Simulation summary

| compound | space group | theory | band gap by QSGW with the vertex [eV] | least direct gap by QSGW with the vertex [eV] |
|---|---|---|---|---|
| KZnAs | P63/mmc | QSGW with the vertex | 1.64 | 1.64 |
| TaBO4 | I41/amd | QSGW with the vertex | 6.38 | 6.43 |